Calculated properties

Within r2SCAN+rVV10, Mg2RbCs3Cl8 (P-3m1, No. 164) is found to have a ⟨V_Bader⟩(Cs) of 42.2 Å³, a ⟨V_Bader⟩(Rb) of 25.2 Å³, a ⟨V_Bader⟩(Mg) of 5.9 Å³ and a ⟨V_Bader⟩(Cl) of 40.1 Å³.